r2SCAN predicts that amorphous 82.3ZrO2–13.5SrO–4.2Sc2O3 (mol%) (remark: a learned potential made the glass) has a static dielectric constant of 22.518.